DFT results

Pd5InSb (space group P4/mmm) by r2SCAN meta-GGA (remark: metallic, and in good metals electrons carry most of the heat) → electronic part of the thermal conductivity at 300 K derived from the electrical resistivity via the W–F law 52 W/m-K, ratio of bulk to shear moduli (K/G) 2.93, longitudinal sound velocity 4.53 km/s, shear sound velocity 2.20 km/s, average elastic wave velocity vm 2.47 km/s, Debye temperature 284 K, amorphous limit of the lattice thermal conductivity 0.74 W/m-K